{"compound": "zinc-blende GaSb", "space_group": "F-43m, #216", "method": "DFT (LDA)", "volume of the conventional unit cell [Å³]": 222.3, "number of atoms in the cell": 8}
{"compound": "Fe2PI", "space_group": "R-3m, #166", "method": "MACE-MPA-0 (machine-learned potential)", "volume of the conventional unit cell (hexagonal axes) [Å³]": 208.7, "number of atoms in the cell": 12, "volume per atom [Å³]": 17.39}